Calculated properties

compound, space group, functional, result
Bi2K2S6U, No. 12, r2SCAN+rVV10, convex hull distance ΔE_hull 9 meV per atom; E_coh 4.03 eV atom⁻¹; density ρ 4.85 g cm⁻³; spin-orbit-corrected formation energy per atom -1.108 eV atom⁻¹
Ba2ISb, No. 166, r2SCAN+rVV10, convex hull distance ΔE_hull 0.0 meV per atom; E_coh 3.85 eV atom⁻¹; density ρ 4.81 g cm⁻³; spin-orbit-corrected formation energy per atom -1.665 eV atom⁻¹
Sr(PF6)2, P-4m2, r2SCAN+rVV10, convex hull distance ΔE_hull 3 meV per atom; E_coh 4.46 eV atom⁻¹; density ρ 3.07 g cm⁻³
Cl5PSr4, No. 71, r2SCAN+rVV10, convex hull distance ΔE_hull 28 meV per atom; E_coh 4.32 eV atom⁻¹; density ρ 3.11 g cm⁻³